DFT (r2SCAN) predicts that CaSnS$_2$ in P4/mmm (remark: doubtful) has an energy relative to the P21/m structure of -19.74 meV/atom.